DFT results

- TiGeO4 (Cmmm), Cr on Ti's site: r2SCAN, against HSE06's band edges defect's donor level, below the conduction-band bottom 2.04 eV, defect's acceptor level, above the valence-band top 1.61 eV, defect's deepest level, from the nearer band edge 1.29 eV
- orthorhombic perovskite lead zirconate (Pbam, No. 55), interstitial Mg (Mg_i): r2SCAN, against HSE06's band edges defect's donor level, below the conduction-band bottom 0.53 eV, defect's deepest level, from the nearer band edge 0.53 eV
- BeB2O4 (I-42d, No. 122), interstitial Na (Na_i): r2SCAN, against HSE06's band edges defect's donor level, below the conduction-band bottom 5.09 eV, defect's acceptor level, above the valence-band top 4.49 eV, defect's deepest level, from the nearer band edge 4.49 eV
- Hf2TiSnO8 (hafnium titanium tin oxide) (P2, No. 3), interstitial H (H_i): r2SCAN, against HSE06's band edges defect's donor level, below the conduction-band bottom 0.89 eV, defect's deepest level, from the nearer band edge 0.89 eV, formation energy of interstitial H⁺ at the valence-band top, from H2 gas -2.43 eV
- Li2CdCl4 (lithium cadmium chloride) (Imma, No. 74), interstitial H (H_i): r2SCAN, against HSE06's band edges defect's donor level, below the conduction-band bottom 1.49 eV, defect's deepest level, from the nearer band edge 1.49 eV, defect's acceptor level, above the valence-band top 3.65 eV, formation energy of interstitial H⁺ at the valence-band top -1.13 eV
- LiTa3O8 (P21/c), Zr on Ta's site: r2SCAN, against HSE06's band edges defect's donor level, below the conduction-band bottom 4.19 eV, defect's deepest level, from the nearer band edge 1.01 eV, defect's acceptor level, above the valence-band top 1.01 eV
- HfCa2SiO6 (P2_1/c, No. 14), interstitial Ag (Ag_i): r2SCAN, against HSE06's band edges defect's donor level, below the conduction-band bottom 1.74 eV, defect's acceptor level, above the valence-band top 4.91 eV, defect's deepest level, from the nearer band edge 1.82 eV
- Zr2ON2 (C2/m, No. 12), Sc substitutional on Zr (ScZr): r2SCAN, against HSE06's band edges defect's donor level, below the conduction-band bottom 2.10 eV, defect's deepest level, from the nearer band edge 0.79 eV, dopant acceptor level above the valence-band top 0.79 eV